{"compound": "K₇O₂Br₃", "space_group": "I4/mmm, tetragonal", "method": "HISS", "band gap calculated with HISS [eV]": 2.80, "computed smallest vertical gap relative to the band gap Eg, both from HISS [eV]": 0.00}